At the r2SCAN level, hexagonal NbS (P-6m2) shows a volume of the unit cell (Z = 1) of 31.26 Å³.

At the r2SCAN level, triclinic Ga7N3Sb2As2 (P1) shows a volume of the unit cell of 256.8 Å³ and a number of atoms in the cell of 14.